Calculated properties

At the r2SCAN level, Ti5AlSb2 (space group I4/mcm) shows a magnetic moment per formula unit of 0.00 μB.

According to r2SCAN+rVV10, CsV2OS2 (space group P4/mmm) has a magnetic moment per formula unit of 0.00 μB.

According to r2SCAN+rVV10, In2MoO6 (space group Pbcn) has a magnetic moment per formula unit of 0.00 μB.

At the r2SCAN+rVV10 level, CaPdO3 (space group Cmcm) shows a magnetic moment per formula unit of 0.00 μB.

At the r2SCAN level, TaNbS (space group P4/nmm) shows a magnetic moment per formula unit of 0.00 μB.

According to r2SCAN, ZrTiB2 (space group Amm2) (remark: the magnetic order is undecided) has a magnetic moment per formula unit of 0.22 μB.

According to r2SCAN, CsSi27Sb3 (space group Cmmm) has a magnetic moment per formula unit of 0.00 μB.

According to r2SCAN, CsAu2GaAl (space group P4/nmm) has a magnetic moment per formula unit of 0.00 μB.

At the r2SCAN+U level, Ni4Ta2O9 (space group P-3c1) shows a magnetic moment per formula unit of 0.00 μB.

According to HSE06, InGa15N16 (space group I-43m) has a magnetic moment per formula unit of 0.00 μB.

According to LDA, EuBi3 (space group P4/mmm) has a magnetic moment per formula unit of 0.00 μB.

At the r2SCAN level, RbIr4Sb12 (space group Im-3) shows a magnetic moment per formula unit of 0.00 μB.